Formula  Symmetry  Method  Result
Cs3GdI2Cl4  C2/c  DFT (PBE)  ρ 3.20 g/cm^3; E_hull (compound itself excluded from the hull) 16 meV per atom; cohesive energy Ec 3.41 eV/atom
Li8CuN3  P6/mmm  r²SCAN+rVV10  ρ 2.10 g/cm^3; E_hull (compound itself excluded from the hull) 28 meV per atom; cohesive energy Ec 3.04 eV/atom
Na2CdS2  C2/c  r2SCAN meta-GGA  ρ 3.05 g/cm^3; E_hull (compound itself excluded from the hull) 31 meV per atom; cohesive energy Ec 2.91 eV/atom
AgH3F4  R-3  r²SCAN+D4  ρ 3.99 g/cm^3